* potassium thioantimonate in I-43m, No. 217: r2SCAN meta-GGA unit-cell volume 465.4 Å³, number of formula units Z 2, volume per atom 29.09 Å³
* Ba6Gd2W3O18 in R-3m, No. 166: r2SCAN meta-GGA unit-cell volume (hexagonal axes) 1309 Å³, number of formula units Z 3
* Ag3NbSe3Te in R3m, No. 160: HSE06 hybrid DFT unit-cell volume (hexagonal axes, 24 atoms) 756.8 Å³
* Ga2CrO5 in Pnnm, No. 58: r2SCAN+U unit-cell volume 397.8 Å³, number of atoms in the cell 32
* WMo7N8 in P3m1: PET-OMAD-S (machine-learned potential) unit-cell volume (16 atoms) 157.4 Å³
* In22TcSiAs8Te24 in Cm, No. 8: r2SCAN+rVV10 unit-cell volume 3724 Å³, number of formula units Z 2, volume per atom 33.25 Å³
* Ca2MgIr2 in Immm, No. 71: r2SCAN meta-GGA unit-cell volume 214.5 Å³, number of atoms in the cell 10, volume per atom 21.45 Å³
* Ir4Ni in Immm: r2SCAN meta-GGA unit-cell volume (Z = 2) 135.5 Å³